Simulation summary

Ba₄AuZn (P4/mmm, #123)
functional: rVV10
volume of the unit cell (Z = 1): 251.0 Å³

C4Cl6 (C2/m)
functional: rVV10
volume of the unit cell: 475.1 Å³
number of formula units Z: 2
volume per atom: 23.76 Å³

Sc₃AlN₄ (P6̄m2, #187)
functional: PBEsol
volume of the unit cell: 99.07 Å³
number of formula units Z: 1
volume per atom: 12.38 Å³

ThTl (Pbcm, #57)
functional: r2SCAN
volume of the unit cell: 717.4 Å³
number of atoms in the cell: 24
volume per atom: 29.89 Å³

Ni₃RuGe₄ (Pm, #6)
functional: r2SCAN
volume of the unit cell: 109.4 Å³
number of formula units Z: 1

NbMnH₇ (C2/c, #15)
functional: r2SCAN
volume of the unit cell: 353.9 Å³
number of atoms in the cell: 36

Bi₂Sb₂Te₅Se (Cm, #8)
functional: MACE-MPA-0 (machine-learned potential)
volume of the unit cell: 690.7 Å³
number of atoms in the cell: 20

TaWS (P4/nmm)
functional: r2SCAN
volume of the unit cell: 102.7 Å³
number of atoms in the cell: 6
volume per atom: 17.11 Å³

La2Cu2CSi2 (C2/m)
functional: r2SCAN
volume of the unit cell: 252.9 Å³
number of atoms in the cell: 14

ZrTiMo₂N₄ (Pmmm, #47)
functional: r2SCAN
volume of the unit cell (8 atoms): 83.29 Å³

Ba₂CdF₆ (P3̄m1, #164)
functional: mBEEF
volume of the unit cell (Z = 1): 148.6 Å³

Ga₆InN₂As₅ (Cm, #8)
functional: PBEsol
volume of the unit cell (28 atoms): 545.5 Å³
volume per atom: 19.48 Å³